{"compound": "epsilon-Cu3Sn(100)", "space_group": "Pmmn, no. 59", "system": "outermost layer Cu3Sn, subsurface Cu3Sn", "method": "r2SCAN meta-GGA", "surface energy [J/m²]": 1.00}
{"compound": "LaAgO", "space_group": "P4/nmm", "system": "(100) surface, 8.0 Å film", "method": "HSE06 hybrid DFT", "remark": "doubtful: it includes the strain energy of another functional's geometry", "surface energy [J/m²]": 0.70}
{"compound": "Bi2K4Zn(0001)", "space_group": "R-3m, no. 166", "method": "r2SCAN+rVV10", "surface energy [J/m²]": 0.17}
{"compound": "Ge3Li2Tm3(130)", "space_group": "Cmcm, no. 63", "system": "outermost layer 2 Li, subsurface Tm2Ge2", "method": "r2SCAN meta-GGA", "surface energy [J/m²]": 1.01}